FrLiAg2S2 [No. 12] by DFT (PBEsol) -> conventional cell volume 373.6 Å³, number of formula units Z 2, volume per atom 31.14 Å³
LiNb3O8 (lithium triniobate) [No. 14] by r2SCAN meta-GGA -> conventional cell volume 550.9 Å³, number of formula units Z 4
YHfPt4Si2 [No. 38] by r2SCAN meta-GGA -> conventional cell volume 264.8 Å³, number of atoms in the cell 16
Ca2CeIr [Cmcm] by HSE03 -> conventional cell volume (16 atoms) 506.7 Å³, volume per atom 31.67 Å³
GeS2 (germanium disulfide) [No. 154] by DFT-LDA -> conventional cell volume (9 atoms) 193.6 Å³
BaCu2As2 [No. 129] by r2SCAN meta-GGA -> conventional cell volume 199.1 Å³, number of formula units Z 2
Pb4SiGe3 [No. 160] by r2SCAN meta-GGA -> conventional cell volume (hexagonal axes, 24 atoms) 724.8 Å³
Ca3GeBr8 [No. 166] by r2SCAN+rVV10 -> conventional cell volume (hexagonal axes) 1134 Å³, number of atoms in the cell 36, volume per atom 31.49 Å³